formula, symmetry, functional, result, lab value
Ti3InN, Cmmm, r2SCAN, E_above_hull 37 meV per atom; cohesive energy E_c 5.22 eV atom⁻¹; total DOS at the Fermi energy 0.66 per eV per atom; unrenormalised electronic heat capacity coefficient 7.80 mJ/(mol K²); calculated density 5.93 g/cm3, "Ti3InN (cubic, Pm-3m): density 6.15 g/cm³ (X-ray density)"
Ga8Pt2Rh, "C2/m, #12", r2SCAN, E_above_hull 87 meV per atom; cohesive energy E_c 4.02 eV atom⁻¹; total DOS at the Fermi energy 0.31 per eV per atom; unrenormalised electronic heat capacity coefficient 7.9 mJ/(mol K²); calculated density 9.70 g/cm3; formation energy with SOC -0.415 eV atom⁻¹, -
Al8Y3Zr, "R3m, #160", r2SCAN, E_above_hull 17 meV per atom; cohesive energy E_c 4.47 eV atom⁻¹; total DOS at the Fermi energy 0.37 per eV per atom; unrenormalised electronic heat capacity coefficient 10.6 mJ/(mol K²); calculated density 4.07 g/cm3, -
CrRhO4, P21/c, r²SCAN+U, E_above_hull 0.0 meV per atom; total DOS at the Fermi energy 0.15 per eV per atom; unrenormalised electronic heat capacity coefficient 2.16 mJ/(mol K²); calculated density 6.07 g/cm3, -
Eu2Na3Sb3Sr, "Amm2, #38", r²SCAN+rVV10, E_above_hull 1 meV per atom; cohesive energy E_c 3.05 eV atom⁻¹; total DOS at the Fermi energy 0.014 per eV per atom; unrenormalised electronic heat capacity coefficient 0.27 mJ/(mol K²); calculated density 4.99 g/cm3; formation energy with SOC -0.994 eV atom⁻¹, -
AgIn2Ti, "P4/mmm, #123", r2SCAN, E_above_hull 63 meV per atom; cohesive energy E_c 3.22 eV atom⁻¹; total DOS at the Fermi energy 0.43 per eV per atom; unrenormalised electronic heat capacity coefficient 4.00 mJ/(mol K²); calculated density 8.27 g/cm3, -
AgF12Hg6, "R-3, #148", r2SCAN, E_above_hull 49 meV per atom; cohesive energy E_c 2.34 eV atom⁻¹; total DOS at the Fermi energy 0.07 per eV per atom; unrenormalised electronic heat capacity coefficient 3.2 mJ/(mol K²); calculated density 8.48 g/cm3; formation energy with SOC -1.470 eV atom⁻¹, -
Ba4Mn3O12Yb, "R-3m, #166", r²SCAN+U, E_above_hull 0.0 meV per atom; total DOS at the Fermi energy 0.16 per eV per atom; unrenormalised electronic heat capacity coefficient 7.6 mJ/(mol K²); calculated density 6.57 g/cm3; formation energy with SOC -2.688 eV atom⁻¹, -
CoRuTiZn, "P4mm, #99", r2SCAN, E_above_hull 111 meV per atom; cohesive energy E_c 4.63 eV atom⁻¹; total DOS at the Fermi energy 0.53 per eV per atom; unrenormalised electronic heat capacity coefficient 4.96 mJ/(mol K²); calculated density 8.58 g/cm3, -
BaCu2Ga2, "C2/c, #15", r2SCAN, E_above_hull 36 meV per atom; cohesive energy E_c 3.41 eV atom⁻¹; total DOS at the Fermi energy 0.30 per eV per atom; unrenormalised electronic heat capacity coefficient 3.50 mJ/(mol K²); calculated density 6.19 g/cm3, -
Mg3Y4, "I4/mmm, #139", r2SCAN, E_above_hull 48 meV per atom; cohesive energy E_c 3.14 eV atom⁻¹; total DOS at the Fermi energy 0.64 per eV per atom; unrenormalised electronic heat capacity coefficient 10.64 mJ/(mol K²); calculated density 3.50 g/cm3, -
Ba5Pd3, "C2/m, #12", r2SCAN, E_above_hull 48 meV per atom; cohesive energy E_c 3.25 eV atom⁻¹; total DOS at the Fermi energy 0.62 per eV per atom; unrenormalised electronic heat capacity coefficient 11.76 mJ/(mol K²); calculated density 5.67 g/cm3, -
Ge3La2Pd4Y, "P-4m2, #115", r2SCAN, E_above_hull 85 meV per atom; cohesive energy E_c 4.91 eV atom⁻¹; total DOS at the Fermi energy 0.75 per eV per atom; unrenormalised electronic heat capacity coefficient 17.6 mJ/(mol K²); calculated density 8.03 g/cm3, -
holmium (Ho), "R-3m, #166", r2SCAN, E_above_hull 0.0 meV per atom; total DOS at the Fermi energy 0.73 per eV per atom; unrenormalised electronic heat capacity coefficient 1.72 mJ/(mol K²); calculated density 8.73 g/cm3; total moment (4f moments not included) 0.00 μB per formula unit, "Ho (P63/mmc): Sommerfeld coefficient 2.1 mJ/(mol K²), density 8.79 g/cm³ (293 K)"
Ag8YZn4, "I4/mmm, #139", r2SCAN, E_above_hull 3 meV per atom; cohesive energy E_c 2.68 eV atom⁻¹; total DOS at the Fermi energy 0.35 per eV per atom; unrenormalised electronic heat capacity coefficient 10.7 mJ/(mol K²); calculated density 9.01 g/cm3, -
EuTl3, "P6_3/mmc, #194", r2SCAN, E_above_hull 8 meV per atom; cohesive energy E_c 2.44 eV atom⁻¹; total DOS at the Fermi energy 0.68 per eV per atom; unrenormalised electronic heat capacity coefficient 6.40 mJ/(mol K²); calculated density 11.07 g/cm3; formation energy with SOC -0.377 eV atom⁻¹, -